Cu2AlBS4 [I-4]
functional: r2SCAN meta-GGA
rate of change of the band gap with pressure: -11.2 meV/GPa
theoretical bandgap volume deformation potential αV: 1.15 eV
theoretical hydrostatic deformation potential of the lowest direct gap (dE/d ln V): 1.15 eV
bulk modulus −V(∂P/∂V): 103 GPa

Fm-3m RbCl(110) on C2/c SrAl4O7(001)
functional: r²SCAN+rVV10 with HSE06 band edges
valence-band offset (RbCl minus SrAl4O7): -1.20 eV
conduction-band offset (RbCl minus SrAl4O7): -0.497 eV

BaAuSF [Cmme]
functional: r2SCAN meta-GGA
Pugh ratio (K/G): 2.66
P-wave velocity VP: 3.32 km s⁻¹
shear-wave speed cs: 1.66 km s⁻¹
average speed of sound: 1.87 km s⁻¹
Debye characteristic temperature: 197 K
minimum lattice thermal conductivity κ_min: 0.47 W/m·K

CaAgAl3 [I4mm]
functional: r2SCAN meta-GGA
reflectance (λ = 450 nm): 58 %
reflectance (λ = 550 nm): 55 %
reflectance (λ = 633 nm): 58 %
reflectance (λ = 650 nm): 57 %

β-La2WO6 [P212121], O vacancy, site 4a at 0.17 0.3 0.25
functional: HSE06 hybrid DFT
remark: further charges may be stable
(+2/+1) thermodynamic transition level above the valence band edge: 3.88 eV
(+2/+1) thermodynamic transition level below the conduction band edge: 0.87 eV
(+1/0) thermodynamic transition level above the valence band edge: 4.13 eV
(+1/0) thermodynamic transition level below the conduction band edge: 0.61 eV

InP, P-site O
functional: r2SCAN meta-GGA
(+1/0) thermodynamic transition level above the valence band edge: 0.87 eV

Y4AsTe2S [P2/m]
functional: r²SCAN+rVV10
shear modulus μ: 47.5 GPa
E-modulus: 118 GPa
negative ratio of transverse to axial strain: 0.25
mass density: 5.79 g cm⁻³
bulk modulus −V(∂P/∂V): 77.5 GPa
elastic anisotropy (universal index): 1.1

MnCu4In [P63mc], (0001)-oriented surface, terminated by Mn over Cu
functional: r2SCAN meta-GGA
vacuum work function: 4.14 eV

Al4NP2Sb [Pmm2]
functional: r2SCAN meta-GGA
cell volume per atom: 19.1 A^3/atom

Zr2PtS6 [P-31m], +2% biaxial strain in the (0001) plane
functional: HSE06+D3
length of lattice vector a: 6.279 Å
unit-cell parameter c: 6.007 Å
mass density: 4.614 g cm⁻³
⟨dNN⟩: 2.449 Å
minimum first-shell distance around Pt: 2.415 Å
maximum first-shell bond length around platinum: 2.415 Å

Pb2BeSnTe4 [P2/m]
functional: N12
theoretical band gap: 0.00 eV

Ba3U2SnS9 [P-3m1]
functional: r²SCAN+rVV10 shifted to the HSE06 gap
theoretical absorption threshold measured from the band-gap energy: 0.29 eV
direct absorption edge (α = 10 μm⁻¹): 1.24 eV
coefficient of direct absorption for 589 nm light: 9.7 per μm
ideal solar cell efficiency η (thickness L = 0.5 μm, direct absorption): 22.7 %

Sn4Se5S3 [Pm]
functional: vdW-DF2
bulk modulus B: 25 GPa

SmHgW2O8 [P-1]
functional: the Bethe-Salpeter equation (on r²SCAN's bands)
Eb^BSE (lowest singlet exciton): 0.808 eV
energy separation from S1 to the first bright excitonic state: 238 meV
E(first non-dark singlet) − E(S1): 0.000 meV
total oscillator strength of the lowest bright exciton: 0.17 per nm³
lowest bright exciton oscillator strength for optimally polarised light: 0.5 per nm³
singlet–triplet exchange splitting of the lowest exciton: 363.4 meV

spinel CdSc2S4, neutral vacancy on the S sublattice, in the sulfur-rich limit
functional: r²SCAN+rVV10
formation energy: 3.58 eV

HPOF2 [Pbca]
functional: r²SCAN+rVV10
principal component of the electric field gradient at the oxygen site: 6.86 ×10²¹ V/m²
asymmetry parameter of the electric field gradient at O: 0.06
magnitude of the O quadrupole coupling constant: 4.25 MHz
highest nuclear quadrupole resonance frequency of oxygen: 1.27 MHz